{"formula": "KGe2Cl5", "sg": "I4/mcm", "xc": "r2SCAN+rVV10", "quadrupole coupling size (Ge) [MHz]": 68.9, "highest NQR line (Ge) [MHz]": 11.2}
{"formula": "Sr6Pd2Cu", "sg": "C2/m", "xc": "r2SCAN+rVV10", "quadrupole coupling size (Cu) [MHz]": 2.80, "highest NQR line (Cu) [MHz]": 1.41}
{"formula": "Tl3ScCr2Se6", "sg": "C2/m", "xc": "r2SCAN", "quadrupole coupling size (Cr) [MHz]": 1.22, "highest NQR line (Cr) [MHz]": 0.612}
{"formula": "CuZn5Ga", "sg": "C2/c", "xc": "r2SCAN", "quadrupole coupling size (Ga) [MHz]": 25.7, "highest NQR line (Ga) [MHz]": 13.4}
{"formula": "La2Pd4Ga3Sb", "sg": "P-4m2", "xc": "r2SCAN", "quadrupole coupling size (Sb) [MHz]": 201, "highest NQR line (Sb) [MHz]": 60.4}
{"formula": "BiGaGeO5", "sg": "C2/c", "xc": "r2SCAN", "quadrupole coupling size (Ga) [MHz]": 46.9, "highest NQR line (Ga) [MHz]": 24.6, "field gradient Vzz (Ge) [×10²¹ V/m²]": -4.31, "field gradient's asymmetry (Ge)": 0.98, "quadrupole coupling size (Ge) [MHz]": 20.4, "highest NQR line (Ge) [MHz]": 3.12}
{"formula": "Hf2Ni2Ag", "sg": "P4/mbm", "xc": "r2SCAN", "quadrupole coupling size (Ni) [MHz]": 23.0, "highest NQR line (Ni) [MHz]": 11.6, "field gradient Vzz (Ag) [×10²¹ V/m²]": 11.9, "field gradient's asymmetry (Ag)": 0.00}
{"formula": "Sc2AsP", "sg": "P63/mmc", "xc": "r2SCAN", "quadrupole coupling size (As) [MHz]": 3.81, "highest NQR line (As) [MHz]": 1.91, "field gradient Vzz (P) [×10²¹ V/m²]": 0.17, "field gradient's asymmetry (P)": 0.00}
{"formula": "Ca2PdSi2", "sg": "P4/mbm", "xc": "r2SCAN", "quadrupole coupling size (Pd) [MHz]": 63.7, "highest NQR line (Pd) [MHz]": 19.1, "field gradient Vzz (Si) [×10²¹ V/m²]": -4.53, "field gradient's asymmetry (Si)": 0.34}
{"formula": "C4H16Cl4N2O2Pd", "sg": "P21/c", "xc": "r2SCAN+rVV10", "quadrupole coupling size (O) [MHz]": 8.93, "highest NQR line (O) [MHz]": 2.44}
{"formula": "C20H24As2Cl2O4S4", "sg": "P-1", "xc": "r2SCAN+rVV10", "quadrupole coupling size (Cl) [MHz]": 42.2, "highest NQR line (Cl) [MHz]": 21.1}
{"formula": "CaGaTeO6", "sg": "P-31c", "xc": "r2SCAN", "quadrupole coupling size (Ga) [MHz]": 9.53, "highest NQR line (Ga) [MHz]": 4.77, "field gradient Vzz (Te) [×10²¹ V/m²]": 3.00, "field gradient's asymmetry (Te)": 0.00, "field gradient Vzz (O) [×10²¹ V/m²]": 7.87, "field gradient's asymmetry (O)": 0.58}
{"formula": "LaScSn", "sg": "I4/mmm", "xc": "r2SCAN", "quadrupole coupling size (Sc) [MHz]": 3.86, "highest NQR line (Sc) [MHz]": 0.794, "field gradient Vzz (Sn) [×10²¹ V/m²]": -0.60, "field gradient's asymmetry (Sn)": 0.00}
{"formula": "Sr2Ag2BiSb", "sg": "P-6m2", "xc": "r2SCAN+rVV10", "quadrupole coupling size (Bi) [MHz]": 277, "highest NQR line (Bi) [MHz]": 46.2, "field gradient Vzz (Sb) [×10²¹ V/m²]": -15.2, "field gradient's asymmetry (Sb)": 0.00, "quadrupole coupling size (Sb) [MHz]": 199, "highest NQR line (Sb) [MHz]": 59.7}
{"formula": "Rb2Mg2InCl7", "sg": "I4/mmm", "xc": "r2SCAN+rVV10", "quadrupole coupling size (Mg) [MHz]": 1.28, "highest NQR line (Mg) [MHz]": 0.383, "field gradient Vzz (In) [×10²¹ V/m²]": 0.25, "field gradient's asymmetry (In)": 0.00, "quadrupole coupling size (In) [MHz]": 4.64, "highest NQR line (In) [MHz]": 0.774}
{"formula": "K2NaSnAs2", "sg": "Ibam", "xc": "r2SCAN+rVV10", "quadrupole coupling size (As) [MHz]": 129, "highest NQR line (As) [MHz]": 71.8}
{"formula": "CsVOF4 (cesium oxotetrafluorovanadate(V))", "sg": "Pnma", "xc": "r2SCAN", "quadrupole coupling size (V) [MHz]": 0.824, "highest NQR line (V) [MHz]": 0.175, "field gradient Vzz (O) [×10²¹ V/m²]": -0.98, "field gradient's asymmetry (O)": 0.04, "quadrupole coupling size (O) [MHz]": 0.608, "highest NQR line (O) [MHz]": 0.182}
{"formula": "(H3O)VF6", "sg": "P-1", "xc": "r2SCAN+rVV10", "quadrupole coupling size (O) [MHz]": 9.31, "highest NQR line (O) [MHz]": 2.79}
{"formula": "Ca2Ni3AlAs4", "sg": "P-4m2", "xc": "r2SCAN", "quadrupole coupling size (Al) [MHz]": 1.50, "highest NQR line (Al) [MHz]": 0.449}
{"formula": "CaMg2Au6", "sg": "Immm", "xc": "r2SCAN", "quadrupole coupling size (Mg) [MHz]": 2.80, "highest NQR line (Mg) [MHz]": 0.803}
{"formula": "NaCa2ReO6", "sg": "P21/c", "xc": "r2SCAN", "quadrupole coupling size (Ca) [MHz]": 2.65, "highest NQR line (Ca) [MHz]": 0.516, "field gradient Vzz (Re) [×10²¹ V/m²]": -2.46, "field gradient's asymmetry (Re)": 0.81, "quadrupole coupling size (Re) [MHz]": 115, "highest NQR line (Re) [MHz]": 31.5}
{"formula": "Mg2TiRh5B2", "sg": "P4/mbm", "xc": "r2SCAN", "quadrupole coupling size (Ti) [MHz]": 15.9, "highest NQR line (Ti) [MHz]": 3.41, "field gradient Vzz (B) [×10²¹ V/m²]": -0.19, "field gradient's asymmetry (B)": 0.79, "quadrupole coupling size (B) [MHz]": 0.189, "highest NQR line (B) [MHz]": 0.104}
{"formula": "Hf2VCo3", "sg": "R-3m", "xc": "r2SCAN", "quadrupole coupling size (V) [MHz]": 0.137, "highest NQR line (V) [MHz]": 0.029, "field gradient Vzz (Co) [×10²¹ V/m²]": -2.98, "field gradient's asymmetry (Co)": 0.87, "quadrupole coupling size (Co) [MHz]": 30.2, "highest NQR line (Co) [MHz]": 5.94}
{"formula": "MnZrV2O6", "sg": "P1", "xc": "r2SCAN+U", "quadrupole coupling size (Zr) [MHz]": 40.1, "highest NQR line (Zr) [MHz]": 12.0}
{"formula": "Ba2Au6AlSi", "sg": "Immm", "xc": "r2SCAN", "quadrupole coupling size (Al) [MHz]": 6.09, "highest NQR line (Al) [MHz]": 1.80, "field gradient Vzz (Si) [×10²¹ V/m²]": -1.53}
{"formula": "Y5GaBi2", "sg": "Pnma", "xc": "r2SCAN+rVV10", "quadrupole coupling size (Bi) [MHz]": 118, "highest NQR line (Bi) [MHz]": 19.0}
{"formula": "Ba2Eu2Cu2Ti2O11", "sg": "P4/mmm", "xc": "r2SCAN+U", "quadrupole coupling size (Cu) [MHz]": 64.2, "highest NQR line (Cu) [MHz]": 32.1, "field gradient Vzz (Ti) [×10²¹ V/m²]": -3.88, "field gradient's asymmetry (Ti)": 0.00, "quadrupole coupling size (Ti) [MHz]": 23.2, "highest NQR line (Ti) [MHz]": 4.96}
{"formula": "Sc4PdZn2Al", "sg": "R-3m", "xc": "r2SCAN", "quadrupole coupling size (Zn) [MHz]": 1.30, "highest NQR line (Zn) [MHz]": 0.389, "field gradient Vzz (Al) [×10²¹ V/m²]": -0.52, "field gradient's asymmetry (Al)": 0.00, "quadrupole coupling size (Al) [MHz]": 1.84, "highest NQR line (Al) [MHz]": 0.551}
{"formula": "KTcF5", "sg": "C2/c", "xc": "r2SCAN", "quadrupole coupling size (Tc) [MHz]": 58.0, "highest NQR line (Tc) [MHz]": 9.60}
{"formula": "MgCoSn2V3(PO4)6", "sg": "P1", "xc": "r2SCAN+U", "quadrupole coupling size (Co) [MHz]": 81.8, "highest NQR line (Co) [MHz]": 16.6}
{"formula": "Ni2As3", "sg": "R-3c", "xc": "r2SCAN", "quadrupole coupling size (As) [MHz]": 92.3, "highest NQR line (As) [MHz]": 47.9}
{"formula": "Ca2Mn2Zn15", "sg": "R-3m", "xc": "r2SCAN", "quadrupole coupling size (Mn) [MHz]": 16.0, "highest NQR line (Mn) [MHz]": 4.77}